## Fe2Co2PtNi in P6/mmm, #191, 2 + 2 superlattice
DFT-PBEsol results
magnetic moment per atom: 1.46 μB/atom

## ScFe4P2 in P42/mnm, #136
DFT-HSE06 results
magnetic moment per atom: 1.46 μB/atom

## Rb2BeZnAs2 in Pccm, #49
HSE06+D3 results
magnetic moment per atom: 0.00 μB/atom

## NpSn3 in P4/mmm, +0.5% biaxial strain in the (100) plane
HISS results
magnetic moment per atom: 0.00 μB/atom

## Sn2NiF6 in P-3, #147
r2SCAN+rVV10 results
magnetic moment per atom: 0.22 μB/atom

## Mg3Ta2N4 in R-3m, #166
DFT-r2SCAN results
remark: the magnetic order is undecided
magnetic moment per atom: 0.06 μB/atom

## CrAlF6 in R-3, #148
mBJ results
magnetic moment per atom: 0.38 μB/atom

## KMnScF6 in P-31c, #163
r2SCAN+U results
magnetic moment per atom: 0.56 μB/atom

## Tl3PaU3Te8 in R-3m
r2SCAN+rVV10 results
magnetic moment per atom: 0.00 μB/atom

## MnNbS5 in P21/m, #11
r2SCAN+rVV10 results
magnetic moment per atom: 0.00 μB/atom

## TlCe2Se6 in Immm
r2SCAN+rVV10 results
magnetic moment per atom: 0.11 μB/atom

## Ga2SiTe in P-4m2, #115
DFT-r2SCAN results
magnetic moment per atom: 0.00 μB/atom

## BaSrCa4 in F-43m
DFT-r2SCAN results
magnetic moment per atom: 0.00 μB/atom

## Al2BN3 in P21
DFT-r2SCAN results
magnetic moment per atom: 0.00 μB/atom

## Sc3Mn3Ge2Si in P-62m, #189
DFT-r2SCAN results
magnetic moment per atom: 0.00 μB/atom

## Pa2GeSe in I41/amd, #141
r2SCAN+rVV10 results
magnetic moment per atom: 0.00 μB/atom